Calculated properties

compound	symmetry	theory	remark	result
Hf1 Nb1 Ta1	Imma	LDA	-	volume of the unit cell 226.1 Å³; number of formula units Z 4
Ca5S4Se	I4/mmm	PBEsol	-	conventional cell volume (20 atoms) 460.2 Å³; volume per atom 23.01 Å³
FeNi2	I4/mmm	AM05	-	unit-cell volume (Z = 2) 63.49 Å³
InGaAl4P2As4	C2/m	PET-OMat-S (machine-learned potential)	-	unit-cell volume (24 atoms) 451.4 Å³
Ag2ZnRuO4	C2/c	r2SCAN	-	unit cell volume (64 atoms) 814.7 Å³
Ga2 Hg1 Pt3	P6/mmm	r2SCAN	-	unit cell volume (6 atoms) 109.7 Å³
TaInF3	Pm-3m	r2SCAN	doubtful: a missing or small moment may come from starting with too little spin, or none	cell volume (Z = 1) 78.16 Å³; volume per atom 15.63 Å³
B3 Ba1 Li1 N6 Sr3	R-3m	PBEsol	-	cell volume V (hexagonal axes, 42 atoms) 626.9 Å³; volume per atom 14.93 Å³
Ba2 O10 P2 U1	C2/m	r2SCAN	-	unit-cell volume 470.4 Å³; number of atoms in the cell 30
As2 Nb3 P4 Ta3	Cm	PBEsol	-	conventional cell volume (24 atoms) 384.6 Å³
PdGeS2Se	C2/m	r²SCAN+rVV10	-	unit cell volume 448.4 Å³; number of formula units Z 4
Mn1 Ta4	I4/m	PET-OMat-S (machine-learned potential)	-	conventional cell volume (10 atoms) 168.1 Å³
Al2 Cu1 Ti1	P4/mmm	PBEsol	-	unit cell volume 57.23 Å³; number of atoms in the cell 4
Au2 Hg1 S4	P-1	r²SCAN+rVV10	-	volume of the conventional unit cell 158.0 Å³; number of atoms in the cell 7
ordered Hg0.375Zn0.625S	Pm	Stillinger-Weber (force field)	-	unit cell volume 347.5 Å³; number of atoms in the cell 16; volume per atom 21.72 Å³
orthorhombic perovskite barium metatitanate	-	PBE	-	conventional cell volume (10 atoms) 134.0 Å³